Computed values

With r2SCAN+rVV10, we obtain for a-SiN1.222 (2.443 g/cm3) (remark: a learned potential made the glass) a Cahill-Pohl minimum thermal conductivity at 300 K of 1.4 W/(m K), a Cahill-Pohl minimum thermal conductivity at high temperature of 1.9 W/(m K), a longitudinal speed of sound of 8.97 km/s and a transverse speed of sound of 5.46 km/s.